Calculated properties

Rb2Mn3Te4 in C222
functional: r2SCAN+rVV10
density ρ: 4.79 g/cm3
cohesive energy: 3.36 eV per atom

Mg3Au2Sn3 in #44
functional: r²SCAN
density ρ: 7.26 g/cm3
ΔE vs. competing phases: 106 meV atom⁻¹
cohesive energy: 3.02 eV per atom
DOS(EF): 0.41 per eV per atom

Li2Mn2PN in #99
functional: r2SCAN+rVV10
density ρ: 3.61 g/cm3
ΔE vs. competing phases: 144 meV atom⁻¹
cohesive energy: 3.66 eV per atom

samarium oxychloride (SmOCl) in #129
functional: r²SCAN
density ρ: 6.24 g/cm3
ΔE vs. competing phases: -173 meV atom⁻¹